Computed values

When Ti$_{2}$NiIrCu$_{2}$Ga$_{2}$ [No. 115] is calculated with DFT-r2SCAN, the Ti 3d PDOS at E$_{F}$ (states/eV/Ti atom) is 1.23, the Ni 3d PDOS at E$_{F}$ (states/eV/Ni atom) is 0.35, the Ir 5d PDOS at E$_{F}$ (states/eV/Ir atom) is 0.51, the Cu 3d PDOS at E$_{F}$ (states/eV/Cu atom) is 0.27, the Ga 4s PDOS at E$_{F}$ (states/eV/Ga atom) is 0.022 and the Ga 4p PDOS at E$_{F}$ (states/eV/Ga atom) is 0.35.
We ran DFT-r2SCAN on Ca$_{5}$Hg$_{3}$ [No. 140] and found that its Ca 3d PDOS at E$_{F}$ (states/eV/Ca atom) is 0.70 and its Hg 5d PDOS at E$_{F}$ (states/eV/Hg atom) is 0.013.